DFT results

Task: estimate the r2SCAN+rVV10 result for Cs₄Y₃NpSe₈ (R3̄m, #166).
Answer: average atomic basin volume of cesium from Bader analysis 37.1 Å³, average atomic basin volume of yttrium from Bader analysis 15.6 Å³, average atomic basin volume of neptunium from Bader analysis 22.2 Å³ and average atomic basin volume of selenium from Bader analysis 37.8 Å³

Q: What does r²SCAN give for BaCo₂Ga₉ (P6/mmm, #191)?
A: The Fermi-level DOS projected onto Ba 5d orbitals (per eV per Ba atom) is 0.15, the Fermi-level DOS projected onto Co 3d orbitals (per eV per Co atom) is 0.23, the Fermi-level DOS projected onto Ga 4s orbitals (per eV per Ga atom) is 0.018 and the Fermi-level DOS projected onto Ga 4p orbitals (per eV per Ga atom) is 0.094.

Task: estimate the r2SCAN+U result for Ni₃PdPt₂O₉ (P3̄, #147).
Answer: energy relative to competing phases 5 meV per atom

Task: estimate the r²SCAN result for Ni3Si on F-terminated diamond(001).
Answer: interface energy -2.18 J/m2

Task: estimate the r²SCAN result for Cr₂As (P4/nmm, #129).
Answer: Fermi-level DOS projected onto Cr 3d orbitals (per eV per Cr atom) 0.55, Fermi-level DOS projected onto As 4s orbitals (per eV per As atom) 0.057 and Fermi-level DOS projected onto As 4p orbitals (per eV per As atom) 0.23

Q: What does r2SCAN+rVV10 give for tetradymite-type Sb₂SeTe₂ ([11̄00], [0001] shear strain component = +4.5%)?
A: The energy difference ΔE with respect to the unstrained lattice is 2.685 meV per atom and the stress in shear is 0.525 GPa.

Q: What does r2SCAN+rVV10 shifted to the HSE06 gap give for IrBr3 (C2/m)?
A: The long-wavelength index of refraction is 2.37, the optical permittivity ε_opt is 5.61, the n(589 nm) is 2.52, the static electronic birefringence is 0.178, the birefringence at 589 nm is 0.222 and the νd is 9.8.

Task: estimate the r²SCAN result for a dilute Sn impurity in Ta₃W (Immm, #71).
Answer: E_sol(Sn_W) 0.17 eV, E_sol(Sn_W) at the solubility limit 0.79 eV and ΔV per Sn-for-W substitution 5.0 Å³

Q: What does HISS give for a two-dimensional structure of In₈TeS₂Se₅ (remark: doubtful)?
A: The IP is 6.63 eV.

Q: What does r²SCAN give for FePd₂Zn (P4/mmm, #123)?
A: The average atomic basin volume of iron from Bader analysis is 11.2 Å³, the average atomic basin volume of palladium from Bader analysis is 16.5 Å³ and the average atomic basin volume of zinc from Bader analysis is 11.2 Å³.

Q: What does DFT-LDA give for PbMoF6 (I4/m) (remark: doubtful: it includes the strain energy of another functional's geometry)?
A: The formation energy per atom is -2.51 eV per atom.

Task: estimate the HSE result for a random substitutional alloy of MgₓCu₁₋ₓWO₄ (x = 0.625) (P2/c, #13).
Answer: calculated VBM–CBM gap 3.27 eV

Q: What does r2SCAN+rVV10 with HSE06 band edges give for Ni (100)/ML PtSe₂ (remark: this method failed a lab check: a barrier's change between two contacts, against spectra)?
A: The n-SBH is 1.114 eV and the p-SBH is 0.627 eV.

Q: What does HSE give for Ca₃SeC₃ (Cmmm, #65) (+1% strain applied along the [010] axis)?
A: The calculated VBM–CBM gap is 1.02 eV.

Task: estimate the r2SCAN+U+rVV10 result for PaVCl₆ (C2/m, #12).
Answer: valence band effective density of states Nv at room temperature 2.8e+21 cm⁻³, energy offset ΔE to the next same-spin valence band 0.77 eV and energy separation between the spin-up and spin-down valence-band maxima 2.82 eV

Task: estimate the r²SCAN result for Sr₂AgSn₃ (Cm, #8).
Answer: DOS(EF) 0.47 per eV per atom

Task: estimate the r²SCAN result for BiMgIrO₆ (P3̄1c, #163) (temperature: 300 K).
Answer: phonon frequency below which 50% of the heat is carried 72 1/cm and phonon frequency below which 90% of the heat is carried 164 1/cm

Task: estimate the r²SCAN result for Ba2Pd5In3 (Ibam).
Answer: 5p orbital population per In atom (occupied states) 2.1 and In 5p-band center vs. EF (occupied states) -2.53 eV

Task: estimate the r²SCAN result for NaAgC₂ (P4/mmm, #123).
Answer: electric field gradient Vzz at Na 1.97 ×10²¹ V/m², (Vxx − Vyy)/Vzz at the Na site 0.00, Na NQCC (absolute value) 4.95 MHz, highest Na NQR frequency 2.47 MHz, electric field gradient Vzz at Ag -37.1 ×10²¹ V/m² and (Vxx − Vyy)/Vzz at the Ag site 0.00

Q: What does r2SCANh give for NaReO₄ (Cmcm, #63)?
A: The volume per atom is 16.2 Å³ per atom.

Q: What does r2SCAN+SOC give for Cs₂SrThO₄ (P2/m, #10)?
A: The energy separation of the spin-split valence bands is 0.00 meV, the valence-band linear Rashba/Dresselhaus spin-splitting coefficient is 0.00 eV Å, the spin splitting of the conduction band is 0.00 meV and the conduction-band spin-splitting constant α is 0.00 eV Å.

Q: What does r2SCAN+rVV10 give for alphaII-VO(PO₄) (remark: without LO-TO splitting)?
A: The ω_max(Γ) is 1166 1/cm.

Q: What does r²SCAN give for Sr₂Rh₄GaSb₃ (P4̄m2, #115)?
A: The Rh–Ga nearest-neighbor distance is 2.59 angstrom, the Rh–Sb nearest-neighbor distance is 2.59 angstrom and the Sr–Rh nearest-neighbor distance is 3.40 angstrom.

Q: What does r²SCAN give for a pair of Ag_Ba and Ba_Ag antisite defects in BaAgSeF (P4/nmm, #129) (charge: 0)?
A: The energy cost of swapping two nearby atoms is 3.93 eV.